* Ti6InGe [Amm2]: DFT (r2SCAN) absolute value of eQV_zz/h at the germanium nucleus 9.16 MHz, maximum germanium nuclear quadrupole resonance (NQR) frequency 1.43 MHz
* tetragonal CoO6TaW [P42nm]: r2SCAN+U absolute value of eQV_zz/h at the tantalum nucleus 1554 MHz, maximum tantalum nuclear quadrupole resonance (NQR) frequency 299 MHz, Vzz(W) -6.65 ×10²¹ V/m², W quadrupolar asymmetry parameter ηQ 0.42
* CaLa2VO6 [P21/c]: r2SCAN+U absolute value of eQV_zz/h at the lanthanum nucleus 66.6 MHz, maximum lanthanum nuclear quadrupole resonance (NQR) frequency 14.0 MHz, Vzz(V) 5.65 ×10²¹ V/m², V quadrupolar asymmetry parameter ηQ 0.16, absolute value of eQV_zz/h at the vanadium nucleus 7.11 MHz, maximum vanadium nuclear quadrupole resonance (NQR) frequency 1.52 MHz
* trigonal Bi2CeLi2Na [P-3m1]: r2SCAN+rVV10 absolute value of eQV_zz/h at the lithium nucleus 0.033 MHz, maximum lithium nuclear quadrupole resonance (NQR) frequency 0.017 MHz, Vzz(Bi) 5.70 ×10²¹ V/m², Bi quadrupolar asymmetry parameter ηQ 0.01, absolute value of eQV_zz/h at the bismuth nucleus 58.2 MHz, maximum bismuth nuclear quadrupole resonance (NQR) frequency 9.70 MHz
* La8Mg2In [C2/m]: DFT (r2SCAN) absolute value of eQV_zz/h at the indium nucleus 47.4 MHz, maximum indium nuclear quadrupole resonance (NQR) frequency 7.37 MHz
* In2Al [C2/c]: DFT (r2SCAN) absolute value of eQV_zz/h at the aluminum nucleus 2.72 MHz, maximum aluminum nuclear quadrupole resonance (NQR) frequency 0.815 MHz
* monoclinic F5LaNi [C2/c]: r2SCAN+U absolute value of eQV_zz/h at the nickel nucleus 18.1 MHz, maximum nickel nuclear quadrupole resonance (NQR) frequency 9.12 MHz
* tetragonal Ga2MgSr3 [P4/mmm]: DFT (r2SCAN) absolute value of eQV_zz/h at the gallium nucleus 3.00 MHz, maximum gallium nuclear quadrupole resonance (NQR) frequency 1.50 MHz
* BaLaI4 [C2/c]: r2SCAN+rVV10 absolute value of eQV_zz/h at the lanthanum nucleus 42.0 MHz, maximum lanthanum nuclear quadrupole resonance (NQR) frequency 8.93 MHz
* tetragonal AlCu4ScTiZn [P4/mmm]: DFT (r2SCAN) absolute value of eQV_zz/h at the aluminum nucleus 1.02 MHz, maximum aluminum nuclear quadrupole resonance (NQR) frequency 0.305 MHz
* monoclinic As4Ba2Ga2Sr [C2/m]: r2SCAN+rVV10 absolute value of eQV_zz/h at the strontium nucleus 53.4 MHz, maximum strontium nuclear quadrupole resonance (NQR) frequency 8.90 MHz, Vzz(Ga) -4.79 ×10²¹ V/m², Ga quadrupolar asymmetry parameter ηQ 0.20, absolute value of eQV_zz/h at the gallium nucleus 19.8 MHz, maximum gallium nuclear quadrupole resonance (NQR) frequency 9.96 MHz
* monoclinic KMnNpSe3 [P21/m]: r2SCAN+rVV10 absolute value of eQV_zz/h at the manganese nucleus 18.9 MHz, maximum manganese nuclear quadrupole resonance (NQR) frequency 5.27 MHz